First-principles data

According to LDA against the same mixture relaxed again, CeCu2In (space group Fm-3m) (compare: mixture) has a LDA decomposition energy (compound minus competing-phase mixture) of 13 meV/atom.